Calculated properties

LDA predicts that S substituting for Sb in SrMn2Sb2 in P-3m1 (1 in 12) (remark: doubtful: it includes the strain energy of another functional's geometry) has a substitution energy of -1.5 eV.
GGA-PBEsol gives a Mg atom occupying an Ag lattice site in AgHgRbSe<sub>2</sub> in C2/m (1 in every 6 substituted) a substitution energy of -1.5 eV.
r²SCAN predicts that a Mg atom occupying an Au lattice site in As<sub>2</sub>Au<sub>3</sub>K<sub>3</sub> in R-3m (1 in every 12 substituted) has a substitution energy of 0.3 eV.
r2SCAN+D3(BJ)-ATM predicts that Cd substituting for Ta (site 3 of 3) in TaSe2 in P-6m2 (1 in 12) has a substitution energy of 3.0 eV.